wurtzite-derived Mg2PN3, temperature: 300; DFT (PBEsol); κL in the highest-conductivity direction (BTE, PBEsol, 300 K) 29.59 W/(m K); directionally averaged isotopically pure lattice thermal conductivity κ_lat at room temperature from the Boltzmann transport equation with the PBEsol functional 26.12 W/(m K); four-phonon scattering fraction for heat-carrying phonons at room temperature (BTE, PBEsol) 5.9 %; thermal-conductivity-weighted median phonon mean free path Λ50 at room temperature (Boltzmann transport, PBEsol) 87.4 nm; a-axis lattice thermal conductivity at room temperature (BTE, PBEsol) 20.81 W/(m K); lattice thermal conductivity along the b axis at room temperature from the Boltzmann transport equation with PBEsol 26.15 W/(m K)